DFT results

With PBE0, we obtain for ordered Zn0.5Hg0.5Se [Cm] a unit-cell volume of 417.8 Å³, a number of atoms in the cell of 16 and a volume per atom of 26.11 Å³.
With DFT-HSE06, we obtain for InAsTe3 [P21/m] a unit-cell volume (Z = 2) of 311.3 Å³ and a volume per atom of 31.13 Å³.
Calculations on Zr4ZnCdS [P-1] with DFT-HSE06 yield a unit-cell volume (14 atoms) of 286.9 Å³ and a volume per atom of 20.49 Å³.
With DFT-r2SCAN, we obtain for Ti2GaB [P63/mmc] a unit-cell volume (8 atoms) of 117.9 Å³.
With SevenNet-0 (machine-learned potential), we obtain for RuRhAl2 [P4/mmm] a unit-cell volume (Z = 2) of 108.6 Å³ and a volume per atom of 13.58 Å³.
With PET-OMat-S (machine-learned potential), we obtain for Ti3PdAg2 [P4/mmm] a unit-cell volume (Z = 1) of 100.2 Å³.
With DFT-PBEsol, we obtain for InGa2Sb3 [P3m1] a unit-cell volume of 364.9 Å³ and a number of atoms in the cell of 12.
Calculations on HfPt2Zn [P4/mmm] with DFT-HSE06 yield a unit-cell volume of 64.62 Å³ and a number of formula units Z of 1.
With DFT-r2SCAN, we obtain for CaPt2Be2 [I4/mmm] a unit-cell volume (10 atoms) of 156.5 Å³.
Calculations on FeSnPb2O6 [R3] with r2SCAN+rVV10 yield a unit-cell volume (hexagonal axes, Z = 3) of 458.8 Å³.
With r2SCAN+rVV10, we obtain for Cs6Br2Cl3F [C2/m] a unit-cell volume (Z = 2) of 974.6 Å³ and a volume per atom of 40.61 Å³.
Calculations on Ta5Ru [Cmmm] with r2SCAN+SOC yield a unit-cell volume of 205.4 Å³ and a number of formula units Z of 2.
With DFT-r2SCAN, we obtain for NbCo2P3 [P-6m2] a unit-cell volume of 78.66 Å³, a number of atoms in the cell of 6 and a volume per atom of 13.11 Å³.
With DFT-HSE06, we obtain for In4AsSb3 [P3m1] a unit-cell volume of 267.3 Å³, a number of atoms in the cell of 8 and a volume per atom of 33.42 Å³.
Calculations on In4GaBAs6 [Cm] with DFT-PBEsol yield a unit-cell volume of 588.3 Å³ and a number of formula units Z of 2.
Calculations on AgSb2Au [Cmmm] with DFT (LDA) yield a unit-cell volume (8 atoms) of 171.3 Å³.
With r2SCAN+rVV10, we obtain for CsSb [P212121] a unit-cell volume of 740.2 Å³, a number of formula units Z of 8 and a volume per atom of 46.26 Å³.
Calculations on Rb2MnU3O11 [R-3c] with r2SCAN+U yield a unit-cell volume (hexagonal axes, 102 atoms) of 1535 Å³ and a volume per atom of 15.05 Å³.
With DFT-HSE06, we obtain for YCo3B2 [P6/mmm] a unit-cell volume of 63.06 Å³ and a number of formula units Z of 1.
Calculations on PtNi2B [Cmcm] with HSE12+SOC yield a unit-cell volume of 165.5 Å³, a number of atoms in the cell of 16 and a volume per atom of 10.34 Å³.
With PBE+U, we obtain for Eu3Au4Sn4 [I-43m] a unit-cell volume of 632.1 Å³, a number of atoms in the cell of 22 and a volume per atom of 28.73 Å³.
With EAM (force field), we obtain for MgZrAg [P4/nmm] (remark: doubtful: it relaxed to a cell whose proportions differ from the given one's by over 8%) a unit-cell volume (Z = 2) of 126.2 Å³ and a volume per atom of 21.03 Å³.
Calculations on SrEu3Ge6Si2 [C2] with PBE+U yield a unit-cell volume of 604.6 Å³ and a number of formula units Z of 2.
Calculations on Cs2Co3Cl8 [Cmmm] with r2SCAN+U+rVV10 yield a unit-cell volume (Z = 2) of 611.3 Å³ and a volume per atom of 23.51 Å³.
With SevenNet-0 (machine-learned potential), we obtain for ZnIn2S2Se2 [C2] a unit-cell volume (Z = 2) of 377.9 Å³ and a volume per atom of 27.00 Å³.
Calculations on La2O2Se [P-3m1] with BLYP yield a unit-cell volume of 109.5 Å³ and a number of formula units Z of 1.
Calculations on BaAg2GeS4 [I-42m] with DFT-r2SCAN yield a unit-cell volume of 378.9 Å³ and a number of atoms in the cell of 16.
Calculations on CSn3 [P-4m2] with PET-OMat-S (machine-learned potential) yield a unit-cell volume of 99.82 Å³ and a number of atoms in the cell of 4.
Calculations on Ba3SnTe4 [Pm-3m] with DFT-PBEsol yield a unit-cell volume of 317.5 Å³ and a number of atoms in the cell of 8.
With r2SCAN+D3(BJ), we obtain for Ir2CuGa [Fm-3m] a unit-cell volume of 210.2 Å³ and a number of atoms in the cell of 16.
Calculations on AlCu [Cmmm] with EAM (force field) yield a unit-cell volume (Z = 6) of 200.0 Å³.
With optB86b-vdW, we obtain for CrB-type ScSi a unit-cell volume (8 atoms) of 143.2 Å³ and a volume per atom of 17.90 Å³.